DFT results

At the r2SCAN+U+rVV10 shifted to the HSE06 gap level, monoclinic Ni5Te4O12Cl2 (space group C2/c) shows an index of refraction at 589 nm along a principal axis tilted 53° from a of 2.01, a refractive index along the b axis at 589 nm of 2.12 and a 589 nm refractive index for polarization 18° off the c-axis of 2.13.

According to r2SCAN shifted to the HSE06 gap, Pb2UO2(TeO3)3 (space group P21/c) has an index of refraction at 589 nm along a principal axis tilted 8° from a of 2.15, a refractive index n for 589 nm light polarised almost normal to the a–b plane of 2.19 and a refractive index along the b axis at 589 nm of 2.20.

According to r2SCAN+rVV10 shifted to the HSE06 gap, monoclinic MnS2 (space group C2/m) has an index of refraction at 589 nm along a principal axis tilted 15° from a of 3.53, a refractive index along the b axis at 589 nm of 3.98 and a 589 nm refractive index for polarization 24° off the c-axis of 4.15. Measurements on MnS2 (hauerite, Pa-3) find a refractive index of 2.69 (at 671 nm).

According to r2SCAN+U shifted to the HSE06 gap, monoclinic CaV3O13P3 (space group P21) has a refractive index along the b axis at 589 nm of 1.80, a 589 nm refractive index for polarization 20° off the c-axis of 1.81 and an index of refraction at 589 nm along a principal axis tilted 30° from a of 1.85.

At the r2SCAN+rVV10 shifted to the HSE06 gap level, triclinic CuAg2CeCl8 (space group P-1) shows an index of refraction at 589 nm along a principal axis tilted 45° from a of 1.99, a 589 nm refractive index for polarization 23° off the c-axis of 2.21 and a refractive index at 589 nm for light polarized at 48° to b of 2.93.